r2SCAN+rVV10 predicts that tetragonal BaMoO$_{4}$ (001) with a cubic Cu$_{3}$TaSe$_{4}$ (100) overlayer has a minimum distance across the interface d$_{min}$ of 2.02 Å.

r2SCAN+rVV10 predicts that SiO$_{2}$ (100) (P4$_{1}$2$_{1}$2) with a hexagonal NbN (10-11) overlayer has a minimum distance across the interface d$_{min}$ of 1.97 Å.

r2SCAN+rVV10 predicts that tetragonal AgIn$_{5}$Se$_{8}$ (001) with a cubic TiN (100) overlayer has a minimum distance across the interface d$_{min}$ of 2.45 Å and an interface dipole potential step ΔV of -1.65 eV.

r2SCAN+rVV10 gives wurtz-stannite AgCd$_{2}$GaS$_{4}$ (100) with a fcc Pb (110) overlayer a minimum distance across the interface d$_{min}$ of 2.74 Å and an interface dipole potential step ΔV of -1.17 eV.

r2SCAN+rVV10 gives trigonal AgScSe$_{2}$ (10-10) with a SiO$_{2}$ (100) (P4$_{1}$2$_{1}$2) overlayer a minimum distance across the interface d$_{min}$ of 1.92 Å.

r2SCAN+rVV10 gives trigonal MgI$_{2}$ (0001) with an AlB2-type YbSi$_{2}$ (11-20) overlayer a minimum distance across the interface d$_{min}$ of 3.39 Å and an interface dipole potential step ΔV of 0.594 eV.

r2SCAN+rVV10 gives α-BaCu$_{2}$S$_{2}$ (100) with a cubic ScAl$_{3}$ (100) overlayer a minimum distance across the interface d$_{min}$ of 2.31 Å and an interface dipole potential step ΔV of -1.09 eV.

r2SCAN+rVV10 predicts that tetragonal YSi$_{2}$ (001) with a cubic Ir$_{3}$Ge$_{7}$ (100) overlayer has a minimum distance across the interface d$_{min}$ of 2.46 Å.